Computed values

crystal & symmetry & case & functional & result \\
\hline
Zr₅N₂ & C2/c & (20-1) surface, terminated by half a plane of N over 2 Zr & r2SCAN & N surface-atom displacement along the outward normal, referenced to the slab center -0.38 Å \\
Ba(PF₆)F & P-1 & (001) surface, terminated by half a plane of F over F and F & r2SCAN & F surface-atom displacement along the outward normal, referenced to the slab center 0.03 Å \\
K2Ca(SO4)2·H2O & P21/m & (001) surface, ending in O over O and S & r2SCAN & O surface-atom displacement along the outward normal, referenced to the slab center -0.08 Å \\
MnAuSn & F-43m & (100) surface, terminated by half a plane of Au over MnSn & r2SCAN & Au surface-atom displacement along the outward normal, referenced to the slab center -0.53 Å \\
LiCu₂Si & Fm-3m & (100) surface, terminated by half a plane of Cu over LiSi & r2SCAN & Cu surface-atom displacement along the outward normal, referenced to the slab center -0.22 Å \\
Cu3Au-type Mg₃In & - & (110) surface, terminated by half a plane of Mg over MgIn & r2SCAN & Mg surface-atom displacement along the outward normal, referenced to the slab center -0.13 Å \\
lanthanum rhodate & Pnma & (010) surface, terminated by half a plane of Rh over O & r2SCAN & Rh surface-atom displacement along the outward normal, referenced to the slab center -0.27 Å \\
ruthenium monosilicide & C2/m & (001) surface, terminated by Si over Ru & r2SCAN & Si surface-atom displacement along the outward normal, referenced to the slab center -0.12 Å \\
VRhZn & P4/nmm & (100) surface, terminated by half a plane of VRhZn over VRhZn & r2SCAN & V surface-atom displacement along the outward normal, referenced to the slab center -0.10 Å; Rh surface-atom displacement along the outward normal, referenced to the slab center 0.20 Å; Zn surface-atom displacement along the outward normal, referenced to the slab center -0.03 Å \\
ordered MgTe₀.₅Se₀.₅ & Cm & (010) surface, terminated by Mg₂TeSe over Mg₂TeSe & r2SCAN+rVV10 & Se surface-atom displacement along the outward normal, referenced to the slab center 0.00 Å; Te surface-atom displacement along the outward normal, referenced to the slab center 0.32 Å \\
lautite (CuAsS) & Pnma & (001) surface, ending in S over As & r2SCAN & S surface-atom displacement along the outward normal, referenced to the slab center -0.18 Å \\
ScRhGa2 & Cmcm & (021) surface, ending in Sc over Ga & r2SCAN & Sc surface-atom displacement along the outward normal, referenced to the slab center -0.35 Å \\
nickel ultraphosphate & P2₁/c & (100) surface, terminated by O over P & r2SCAN+U & O surface-atom displacement along the outward normal, referenced to the slab center 0.07 Å \\
K₂Na₃SiP₃ & Pnma & (001) surface, terminated by Na over P & r2SCAN+rVV10 & Na surface-atom displacement along the outward normal, referenced to the slab center 0.04 Å \\
Ca₄Pd₄Si₃ & C2/c & (20-1) surface, terminated by Ca over Ca and Pd & r2SCAN & Ca surface-atom displacement along the outward normal, referenced to the slab center -0.12 Å \\
marcasite-type copper diselenide & - & (010) surface, terminated by Se over Cu & r2SCAN & Se surface-atom displacement along the outward normal, referenced to the slab center 0.05 Å \\
NaSr₂OsO₆ & P2₁/c & (10-1) surface, terminated by O over O and O & r2SCAN & O surface-atom displacement along the outward normal, referenced to the slab center -0.14 Å \\
ThCr2Si2-type LaCo2Si2 & I4/mmm & (001) surface, ending in half a plane of La over Si & r2SCAN & La surface-atom displacement along the outward normal, referenced to the slab center -0.29 Å \\
Ba₂PtZn₂ & C2/m & (20-1) surface, terminated by Zn over Ba & r2SCAN & Zn surface-atom displacement along the outward normal, referenced to the slab center -0.15 Å \\
rutile VO2 & P42/mnm & (101) surface, ending in O over V & r2SCAN & O surface-atom displacement along the outward normal, referenced to the slab center 0.04 Å \\
cesium perrhenate & Pnma & (011) surface, terminated by half a plane of O over Re, half a plane of O and O & r2SCAN & O surface-atom displacement along the outward normal, referenced to the slab center -0.16 Å \\
BaAl2Si2O8 & P-3 & (0001) surface, ending in half a plane of Ba over 3 O & r2SCAN & Ba surface-atom displacement along the outward normal, referenced to the slab center -0.72 Å \\
ThCr2Si2-type HoIr₂Si₂ & - & (103) surface, terminated by Ir over Si & r2SCAN & Ir surface-atom displacement along the outward normal, referenced to the slab center -0.28 Å \\
LaIn₂ & Imma & (101) surface, terminated by 2 In over La & r2SCAN & In surface-atom displacement along the outward normal, referenced to the slab center 0.00 Å \\
Pt₃Pb₂Se₂ & Cmcm & (110) surface, terminated by Se over Pb & r2SCAN & Se surface-atom displacement along the outward normal, referenced to the slab center -0.09 Å \\
CaCo2As2 & I4/mmm & (103) surface, ending in Co over As & r2SCAN & Co surface-atom displacement along the outward normal, referenced to the slab center -0.43 Å \\
calcium hydroxychloride & P6₃mc & (10-10) surface, terminated by half a plane of O₂H₂ over CaCl & r2SCAN & O surface-atom displacement along the outward normal, referenced to the slab center -0.18 Å; H surface-atom displacement along the outward normal, referenced to the slab center 0.22 Å \\
Mg₂Ge₃O₈ & C2/m & (110) surface, terminated by O over O and Mg & r2SCAN & O surface-atom displacement along the outward normal, referenced to the slab center 0.07 Å \\
Al₂TeS₂ & I4₁md & (100) surface, terminated by Al over S and Al₂Te₂S₂ & r2SCAN+rVV10 & Al surface-atom displacement along the outward normal, referenced to the slab center -1.12 Å \\
Sc₄BiS₂ & Cmcm & (130) surface, terminated by Bi over Sc & r2SCAN & Bi surface-atom displacement along the outward normal, referenced to the slab center 0.29 Å \\
NiIn(BO₃)₂ & P-1 & (011) surface, terminated by O over O and NiInB₂O₂ & r2SCAN+U & O surface-atom displacement along the outward normal, referenced to the slab center 0.03 Å \\